Calculated properties

At the r²SCAN level, Y₄Zr₄Pb₃Sb in I4mm shows a volume of the conventional unit cell of 638.5 Å³, a number of atoms in the cell of 24 and a volume per atom of 26.60 Å³.